Simulation summary

Calculations on Rb₃NaCr₂Cl₉ in P-3m1 with r2SCAN+U+rVV10 shifted to the HSE06 gap yield a computed onset energy in excess of the band gap Eg of 0.01 eV, an optical absorption edge at 10 μm⁻¹ (direct transitions only) of 0.67 eV, a coefficient of direct absorption for 589 nm light of 1.9 per μm and a theoretical maximum power conversion efficiency of a 0.5 μm thick solar cell from direct absorption of 13.3 %.
Calculations on Cs3Re2NCl10 in I4/mmm with r2SCAN+rVV10 shifted to the HSE06 gap yield a computed onset energy in excess of the band gap Eg of 0.17 eV, an optical absorption edge at 10 μm⁻¹ (direct transitions only) of 3.45 eV, a coefficient of direct absorption for 589 nm light of 0.00 per μm and a theoretical maximum power conversion efficiency of a 0.5 μm thick solar cell from direct absorption of 6.9 %.